DFT results

We ran r²SCAN+rVV10 on the nickel palladium tin antimonide Ni6Pd2Sn3Sb (Pmm2) (uniaxially strained by -0.5% along [001]) and found that its density of states within about 0.4 eV of the Fermi level is 0.608 states/eV per atom, its energy relative to the unstrained cell is 0.166 meV/atom and its uniaxial stress, positive in tension is -0.719 GPa.
When the Co-Ni-Al compound CoNiAl4 (P4/mmm) is calculated with DFT-LDA, the density of states within about 0.4 eV of the Fermi level is 0.533 states/eV per atom and the highest zone-centre vibration of the computed cell is 344.5 cm⁻¹.
When the zirconium selenide ZrSe (Cmcm) is calculated with HSE06 hybrid DFT, the density of states within about 0.4 eV of the Fermi level is 0.306 states/eV per atom.
When SrMg2Rh2 (I4/mmm) is calculated with HSE06 hybrid DFT, the density of states within about 0.4 eV of the Fermi level is 0.303 states/eV per atom.
When Zr2TaRu6Al3 (Cmmm) is calculated with rev-vdW-DF2, the density of states within about 0.4 eV of the Fermi level is 0.435 states/eV per atom.
When MnWCr10 (P-1) is calculated with HISS, the density of states within about 0.4 eV of the Fermi level is 0.414 states/eV per atom.
When neutral magnesium on the germanium site in strontium magnesium zinc germanide SrMgZn2Ge2 (P-3m1) (24-site supercell) is calculated with HISS, the density of states within about 0.4 eV of the Fermi level is 0.207 states/eV per atom.
When W2Rh3Zn (P4/mmm) is calculated with GGA-PBEsol, the density of states within about 0.4 eV of the Fermi level is 0.569 states/eV per atom.
We ran r2SCAN meta-GGA on Mn substituting for Ir in Mg2IrAl3 (R-3m) (1 in 8) and found that its density of states within about 0.4 eV of the Fermi level is 0.347 states/eV per atom, its spin polarisation near the Fermi level is -0.97 %, its net spin moment of the cell is 2.985 μB and its largest spin moment on one atom is 3.257 μB.
We ran GGA-PBEsol on BaCuAgVS4 (C2) and found that its density of states within about 0.4 eV of the Fermi level is 0.336 states/eV per atom, its spin polarisation near the Fermi level is 87.20 %, its highest zone-centre vibration of the computed cell is 418.2 cm⁻¹ and its largest spin moment on one atom is 0.909 μB.
We ran DFT-LDA on the Cu-Al compound CuAl4 (C2/m) and found that its density of states within about 0.4 eV of the Fermi level is 0.354 states/eV per atom.
When the Mg-Y-Ag compound Mg2Y3Ag (P4/mmm) is calculated with GGA-PBEsol, the density of states within about 0.4 eV of the Fermi level is 1.002 states/eV per atom.